## rhombohedral BaCa2Zn2MgCd (R3m, no. 160)
HSE06 results
calculated band-gap energy: 0.00 eV